First-principles data

Within SevenNet-l3i5 (machine-learned potential), GdLaO2 (space group C2/m) is found to have a unit-cell volume of 130.0 Å³ and a number of formula units Z of 2.

YLaS2 (space group P4/mmm) was studied in hybrid DFT (HSE06), where its conventional cell volume equals 92.51 Å³ and its number of atoms in the cell equals 4.

Co2IrZr3 (space group P-3m1) was studied in DFT-PBEsol, where its cell volume V (Z = 2) equals 195.3 Å³.

RuLaGeF (space group P4/nmm) was studied in DFT (r2SCAN), where its unit cell volume (Z = 2) equals 145.3 Å³.